Computed values

compound & space group & system & theory & surface energy [J/m²] \\
\hline
Al1 O4 Sr2 & I4/mmm & (100) face, t$_{film}$ = 9.4 Å & DFT (PBEsol) & 1.05 \\